With HSE, we obtain for IrSrF6 (R-3) a V/N of 19.2 Å³/atom.